First-principles data

K5NaSe3 (space group P-62m)
functional: WC
conventional cell volume: 318.0 Å³
number of formula units Z: 1

ThPt12 (space group Immm)
functional: r2SCAN
conventional cell volume: 444.3 Å³
number of atoms in the cell: 26

Pd6Ge2Te (space group P-62m)
functional: r2SCAN+rVV10
conventional cell volume (9 atoms): 142.3 Å³

Ba2Sr(PO4)2 (space group R-3m)
functional: r2SCAN
conventional cell volume (hexagonal axes): 553.4 Å³
number of atoms in the cell: 39

Nb6Mn6Zn2GeSi3 (space group P-6)
functional: r2SCAN
conventional cell volume (18 atoms): 271.4 Å³

Ag2BrCl (space group Cmmm)
functional: PBEsol
conventional cell volume: 454.6 Å³
number of formula units Z: 4

Ta3Sb2 (space group R-3m)
functional: HSE06
conventional cell volume (hexagonal axes): 630.6 Å³
number of atoms in the cell: 30

ZnSn4Se5 (space group I4)
functional: LDA
conventional cell volume: 491.8 Å³
number of formula units Z: 2
volume per atom: 24.59 Å³

Cr3W6Ta2 (space group C2/m)
functional: PET-OMat-S (machine-learned potential)
conventional cell volume: 338.8 Å³
number of atoms in the cell: 22
volume per atom: 15.40 Å³

Sr2HfZrO6 (space group Pmm2)
functional: MACE-MPA-0 (machine-learned potential)
conventional cell volume (10 atoms): 145.7 Å³

RuCo2NiRh2Al6 (space group Pmm2)
functional: PBEsol
conventional cell volume: 148.1 Å³
number of atoms in the cell: 12

BiPd2Te2 (space group P6_3/mmc)
functional: rev-vdW-DF2
conventional cell volume: 241.2 Å³
number of atoms in the cell: 10
volume per atom: 24.12 Å³

Ir2Au3 (space group Pmmn)
functional: r2SCAN
conventional cell volume (Z = 16): 1305 Å³
volume per atom: 16.31 Å³

Pt2CuSi2 (space group P-3m1)
functional: r2SCAN
conventional cell volume: 74.85 Å³
number of atoms in the cell: 5
volume per atom: 14.97 Å³

MgPt6Ga (space group P4/mmm)
functional: PBEsol
conventional cell volume (Z = 1): 118.6 Å³

InAl3P2As2 (space group Cm)
functional: MACE-MPA-0 (machine-learned potential)
conventional cell volume (16 atoms): 372.6 Å³